Simulation summary

Q: What does r²SCAN+U give for MnF4 (P-42_1m)?
A: The total magnetic moment is 0.00 μB/formula unit.

Q: What does r²SCAN give for HfPdGa (P-62m)?
A: The total magnetic moment is 0.00 μB/formula unit.

Q: What does vdW-DF2 give for pyrite-type MnSe2 (remark: in its own antiferromagnetic order)?
A: The total magnetic moment is 0.00 μB/formula unit.

Q: What does r²SCAN+rVV10 give for PdBi2 (Fm-3m)?
A: The total magnetic moment is 0.00 μB/formula unit.